Computed values

Q: What does r2SCAN+U give for KCuNiF6 (Ima2)?
A: The net moment per formula unit is 0.00 μB.